When K3AlZrBr10 (P1) is calculated with r²SCAN, the ρ is 3.08 g/cm^3, the energy relative to competing phases is 25 meV atom⁻¹ and the cohesive energy is 3.39 eV/atom.